DFT results

formula & space group & functional & remark & result \\
\hline
NaCr$_{3}$O$_{8}$ (sodium chromium oxide) & C2/m, #12 & r2SCAN+U & - & volume of the conventional unit cell (24 atoms) 314.6 Å³ \\
La$_{2}$CeNiO$_{6}$ (lanthanum cerium nickel oxide) & P4/mmm, #123 & DFT-PBE & - & volume of the conventional unit cell 141.8 Å³; number of atoms in the cell 10 \\
Ga$_{2}$Al$_{2}$In$_{3}$P$_{7}$ (gallium aluminum indium phosphide) & Imm2, #44 & hybrid DFT (HSE06) & - & volume of the conventional unit cell 631.1 Å³; number of atoms in the cell 28 \\
W3Ge5As & C2 & DFT (r2SCAN) & - & volume of the conventional unit cell (Z = 2) 275.0 Å³ \\
YAl2 & Fd-3m & DFT-PBEsol & - & volume of the conventional unit cell (24 atoms) 475.9 Å³; volume per atom 19.83 Å³ \\
Sc-Ir-In compound Sc$_{5}$IrIn$_{4}$ & P4/mmm, #123 & MACE-MPA-0 (machine-learned potential) & - & volume of the conventional unit cell (Z = 1) 215.0 Å³ \\
FeCoPdAu & Pmmm & DFT-PBEsol & - & volume of the conventional unit cell 54.03 Å³; number of formula units Z 1 \\
MoP & Cmcm & DFT (r2SCAN) & - & volume of the conventional unit cell 112.3 Å³; number of atoms in the cell 8; volume per atom 14.03 Å³ \\
Rb-In-Bi compound Rb$_{3}$InBi$_{2}$ & Ibam, #72 & r2SCAN+rVV10 & - & volume of the conventional unit cell 1074 Å³; number of formula units Z 4 \\
Si$_{2}$Te$_{5}$ & C2/m, #12 & WC & doubtful: it relaxed to a cell whose proportions differ from the given one's by over 8% & volume of the conventional unit cell (14 atoms) 409.9 Å³ \\
ErAs (erbium arsenide) & Fm$\bar{3}$m, #225 & DFT (r2SCAN) & - & volume of the conventional unit cell 189.8 Å³; number of formula units Z 4; volume per atom 23.72 Å³ \\
Ba$_{2}$SrZr$_{3}$O$_{9}$ (barium strontium zirconium oxide) & Pmm2, #25 & DFT-PBE & - & volume of the conventional unit cell 225.0 Å³; number of atoms in the cell 15 \\
Al2SnI6 & R3 & r2SCAN+D3(BJ) & - & volume of the conventional unit cell (hexagonal axes) 1107 Å³; number of formula units Z 3; volume per atom 41.00 Å³ \\
HfN (hafnium nitride) & F$\bar{4}$3m, #216 & MS2 & - & volume of the conventional unit cell 115.3 Å³; number of formula units Z 4 \\
CeY$_{3}$Rh$_{4}$P$_{4}$ (cerium yttrium rhodium phosphide) & C2, #5 & PET-OMat-S (machine-learned potential) & - & volume of the conventional unit cell 452.4 Å³; number of atoms in the cell 24 \\
C3N3Cl3 & C2/c & r2SCAN+D4 & - & volume of the conventional unit cell 625.0 Å³; number of atoms in the cell 36 \\